Simulation summary

According to HSE06, Cd6MnO8 (Fm-3m) has a HSE06 maximum zone-center phonon frequency without the non-analytical term correction of 558 cm⁻¹, a HSE06 integrated intensity of the strongest infrared band of 3387 km/mol per formula unit, a total IR intensity per unit volume (HSE06) of 46.92 km/mol per Å³ and a HSE06 intensity of the strongest IR band as a share of the total IR intensity of 36 %.
According to HSE06, marcasite-type RuP2 has a HSE06 maximum zone-center phonon frequency without the non-analytical term correction of 523 cm⁻¹, a HSE06 integrated intensity of the strongest infrared band of 1137 km/mol per formula unit, a total IR intensity per unit volume (HSE06) of 58.17 km/mol per Å³, a HSE06 intensity of the strongest IR band as a share of the total IR intensity of 46 % and a wavenumber of the most intense infrared band calculated with HSE06 of 282 cm⁻¹.